Within HSE, ZnNiPdO4 in Imma is found to have a sizes of the largest moments within atomic spheres (Ni) of 1.70 μB.
MgVO₃ in Pnma was studied in HSE, where its sizes of the largest moments within atomic spheres (V) equals 0.78 μB.
C₁₀H₇CuN₇O in P-1 was studied in HSE, where its sizes of the largest moments within atomic spheres (Cu) equals 0.77 μB.
Within HSE, NaTl₃Tc₂O₈ in C2/m is found to have a sizes of the largest moments within atomic spheres (Tc) of 0.41 μB.
Y2FePuO8 in Cmmm was studied in HSE, where its sizes of the largest moments within atomic spheres (Fe) equals 3.91 μB, its sizes of the largest moments within atomic spheres (Pu) equals 1.37 μB and its sizes of the largest moments within atomic spheres (O) equals 0.13 μB.
CuHfF₆ in C2/m was studied in HSE, where its sizes of the largest moments within atomic spheres (Cu) equals 0.86 μB.
FeSnF₄ in P-1 was studied in HSE, where its sizes of the largest moments within atomic spheres (Fe) equals 3.46 μB.
TlCu₂PdBr₈ in P2/m was studied in HSE, where its sizes of the largest moments within atomic spheres (Cu) equals 0.33 μB and its sizes of the largest moments within atomic spheres (Br) equals 0.13 μB.
Within HSE, K3UCl7 in Cm is found to have a sizes of the largest moments within atomic spheres (U) of 1.88 μB.
TaNbS₄ in Pm was studied in HSE, where its sizes of the largest moments within atomic spheres (Nb) equals 0.54 μB and its sizes of the largest moments within atomic spheres (Ta) equals 0.12 μB.
Within HSE, Sr₂CuFeO₆ in P4/mmm is found to have a sizes of the largest moments within atomic spheres (Fe) of 3.40 μB, a sizes of the largest moments within atomic spheres (Cu) of 0.19 μB and a sizes of the largest moments within atomic spheres (O) of 0.11 μB.
Cs₂AgHgCl₆ in I4/mmm was studied in HSE, where its sizes of the largest moments within atomic spheres (Ag) equals 0.36 μB and its sizes of the largest moments within atomic spheres (Cl) equals 0.10 μB.